Calculated properties

Sc3Ru3AsP2 in P-62m / r2SCAN / partial DOS of Sc 3d states at E_F per eV and Sc atom 0.37 / partial DOS of Ru 4d states at E_F per eV and Ru atom 0.43 / partial DOS of As 4s states at E_F per eV and As atom 0.029 / partial DOS of As 4p states at E_F per eV and As atom 0.19 / partial DOS of P 3p states at E_F per eV and P atom 0.049